PbSi4C3Ge2 (space group R3m, No. 160) by rev-vdW-DF2 -> volume of the conventional unit cell (hexagonal axes) 459.7 Å³, number of formula units Z 3, volume per atom 15.32 Å³
InF3 (space group R-3c, No. 167) by BLYP -> cell volume V (hexagonal axes, Z = 6) 416.2 Å³
PdCl2 (space group Imma, No. 74) by r2SCAN+rVV10 -> volume of the conventional unit cell 792.4 Å³, number of formula units Z 12
Ga5AlSb4As2 (space group C2, No. 5) by DFT-r2SCAN -> unit-cell volume (Z = 2) 641.9 Å³
LaTaO4 (space group Cmc2_1, No. 36) by MACE-MPA-0 (machine-learned potential) -> volume of the conventional unit cell 337.6 Å³, number of atoms in the cell 24
KVCl3 (space group P6_3/mmc, No. 194) by r2SCAN+rVV10 -> unit cell volume (10 atoms) 239.6 Å³
zinc-blende InP (space group F-43m) by GFN1-xTB (tight binding) -> unit-cell volume (Z = 4) 213.3 Å³
K3NaTe2O8 (space group P-3m1, No. 164) by MACE-MPA-0 (machine-learned potential) -> unit cell volume 262.4 Å³, number of formula units Z 1, volume per atom 18.74 Å³
bcc Au by EAM (force field) -> cell volume 34.51 Å³, number of atoms in the cell 2, volume per atom 17.25 Å³
MoRhNiAg (space group P4mm, No. 99) by PET-OMat-S (machine-learned potential) -> conventional cell volume 57.80 Å³, number of atoms in the cell 4
Ag6ZnSi (space group Pmm2, No. 25) by DFT-r2SCAN -> volume of the conventional unit cell 132.7 Å³, number of formula units Z 1
Cs3YAc2S6 (space group C2/m, No. 12) by r2SCAN+rVV10 -> cell volume (Z = 2) 781.9 Å³
RbTlHgS2 (space group P2/c, No. 13) by DFT-r2SCAN -> unit cell volume (10 atoms) 340.8 Å³
Mg3HgZn4Se8 (space group P3m1) by DFT-r2SCAN -> unit cell volume (16 atoms) 398.2 Å³, volume per atom 24.89 Å³
Zr3SnO8 (space group Fmm2) by r2SCAN+rVV10 -> unit cell volume 542.4 Å³, number of atoms in the cell 48
Ca4Bi2Te (space group I-42d, No. 122) by r2SCAN+rVV10 -> unit cell volume (28 atoms) 871.4 Å³
Cu2TiO3(SeO3) (space group Pbcm, No. 57) by r2SCAN+rVV10 -> cell volume 478.8 Å³, number of atoms in the cell 40, volume per atom 11.97 Å³
NaAgCdPbO4 (space group I-4, No. 82) by DFT (LDA) -> volume of the conventional unit cell (Z = 2) 259.3 Å³
Sr2CuGe2O7 (space group P-421m) by DFT-r2SCAN -> unit cell volume 358.3 Å³, number of formula units Z 2
Na2CaPuO4 (space group P2/m, No. 10) by r2SCAN+U -> unit cell volume (Z = 1) 112.2 Å³
PtS (space group P4_2/mmc, No. 131) by HSEsol -> conventional cell volume 72.76 Å³, number of formula units Z 2, volume per atom 18.19 Å³
BaLaFeNbO6 (space group I-4, No. 82) by DFT-r2SCAN -> volume of the conventional unit cell 262.1 Å³, number of formula units Z 2
CuSi2P3 (space group Imm2, No. 44) by DFT-r2SCAN -> unit cell volume (Z = 2) 213.6 Å³, volume per atom 17.80 Å³
Cd3H4O5 (space group P-3m1) by r2SCAN+D4 -> cell volume V 126.1 Å³, number of formula units Z 1
ScBiRu2O6 (space group R3, No. 146) by MACE-MPA-0 (machine-learned potential) -> volume of the conventional unit cell (hexagonal axes, Z = 3) 369.8 Å³
MgZn2Te3 (space group Cmc2_1, No. 36) by DFT-r2SCAN -> volume of the unit cell (24 atoms) 726.9 Å³
Ta2Ir2AlSb (space group I-42d, No. 122) by r2SCAN+D3(BJ)-ATM -> unit cell volume 452.4 Å³, number of formula units Z 4
Ra2AcTaO6 (space group C2/m, No. 12) by DFT-r2SCAN -> unit cell volume (20 atoms) 347.2 Å³
Th2SbON (space group I-4m2, No. 119) by r2SCAN+rVV10 -> conventional cell volume 209.5 Å³, number of atoms in the cell 10
LaRhPdGa2 (space group P4/nmm) by DFT-r2SCAN -> unit cell volume (Z = 2) 191.7 Å³, volume per atom 19.17 Å³
La3Cu4Sb4 (space group Immm, No. 71) by DFT-r2SCAN -> volume of the conventional unit cell (Z = 2) 524.7 Å³
Tl2BaTe2 (space group R-3m, No. 166) by HSE06+D3 -> unit cell volume (hexagonal axes, Z = 3) 547.0 Å³, volume per atom 36.47 Å³